DFT results

We ran r2SCAN meta-GGA on CuPS3 (P42/mnm) and found that its total spin moment is 0.00 μB/formula unit.
We ran r2SCAN+rVV10 on CuGeCl3 (R3) and found that its magnetic moment is 0.00 μB per formula unit.